{"formula": "tetragonal ZrLa3", "sg": "I4/mmm", "xc": "r2SCAN", "minimum La–La interatomic distance [Å]": 3.55, "minimum La–Zr interatomic distance [Å]": 3.55}
{"formula": "Pm-3m LaMg(100) on P4mm PbTiO3(100)", "xc": "r²SCAN+rVV10", "shortest nearest-neighbour distance across the interface [Å]": 2.49, "interface dipole Δ [eV]": -0.94}
{"formula": "V7Ir", "sg": "I4/mmm", "xc": "r2SCAN", "theoretical electronic band gap [eV]": 0.00}
{"formula": "Ca2Y4SO7", "sg": "R3m", "xc": "PBEsol", "G_VRH [GPa]": 36.09, "Hill-averaged Young's modulus [GPa]": 96.98, "C11 [GPa]": 167.5, "C12 [GPa]": 87.39, "C13 [GPa]": 60.11}
{"formula": "triclinic Ga2ZnSTe2Se", "sg": "P1", "case": "-1.6% biaxial strain in the (100) plane", "xc": "r2SCAN", "remark": "without LO-TO splitting", "highest optical phonon frequency at Γ [cm^-1]": 325}
{"formula": "tetragonal InTiZr4", "sg": "P4/mmm", "xc": "WC", "density of states within about 0.2 eV of the Fermi energy [states/eV per atom]": 1.250}
{"formula": "Nb12RhSn3", "sg": "Pmmm", "xc": "r2SCAN", "atomic volume [A^3/atom]": 18.2}
{"formula": "CaB2S4", "sg": "Cccm", "xc": "r2SCAN", "rms vibrational amplitude of calcium along a single axis at T = 0 K [Å]": 0.055, "rms vibrational amplitude of boron along a single axis at T = 0 K [Å]": 0.058, "rms vibrational amplitude of sulfur along a single axis at T = 0 K [Å]": 0.050}
{"formula": "hexagonal thorium disilicide (ThSi2)", "sg": "P6/mmm", "xc": "r2SCAN", "maximum ρλ over the transport axes [×10⁻¹⁶ Ω m²]": 18.4}
{"formula": "orthorhombic Ti32PtBa7O72", "sg": "Amm2", "xc": "r2SCAN", "atomic volume [A^3/atom]": 12.4}
{"formula": "orthorhombic GdLa7O12", "sg": "I212121", "case": "at 300 K", "xc": "r2SCAN", "phonon frequency below which 50% of the heat is carried for a grain size of 100 nm [cm^-1]": 56, "phonon frequency below which 90% of the heat is carried for a grain size of 100 nm [cm^-1]": 125}
{"formula": "orthorhombic Al4BaO7", "sg": "Pnma", "case": "O 1s core level, reference: IrO2, in space group 136", "xc": "r2SCAN", "core-electron binding energy (CEBE) measured from the VB top [eV]": 528.52, "core-level shift [eV]": -1.48, "core-level binding energy shift due to initial-state effects [eV]": -4.21, "screening contribution to the core-level shift [eV]": 2.73}
{"formula": "β-gallium sesquioxide", "sg": "C2/m", "case": "Ti_Ga–Ca_Ga pair", "xc": "HSE06", "μ_spin(q = +1) [Bohr magnetons]": 1, "μ_spin(q = 0) [Bohr magnetons]": 0}
{"formula": "cubic LaLiFr2Br6", "sg": "Fm-3m", "xc": "HSE06", "theoretical min. direct gap [eV]": 5.34, "theoretical energy gap including spin-orbit interaction [eV]": 5.21, "theoretical spin-orbit-corrected direct band-gap energy [eV]": 5.21}
{"formula": "triclinic AsF4", "sg": "P1", "case": "at 4.5 GPa", "xc": "DD-r²SCANH+SOC", "theoretical electronic band gap [eV]": 8.35}
{"formula": "Y2PdGe", "sg": "Amm2", "xc": "r2SCAN", "electric field gradient V_zz at Pd [×10²¹ V/m²]": 12.7, "EFG asymmetry (Pd)": 0.17, "modulus of the palladium nuclear quadrupole coupling e²Qq/h [MHz]": 203, "highest ν_NQR(Pd) [MHz]": 60.6, "electric field gradient V_zz at Ge [×10²¹ V/m²]": 1.50, "EFG asymmetry (Ge)": 0.95}